First-principles data

trigonal CrWMoO6 in P312, No. 149; DFT-r2SCAN; mass density 7.53 g/cm³; E_compound − E_competing phases 77 meV per atom; cohesive energy Ec 5.98 eV atom⁻¹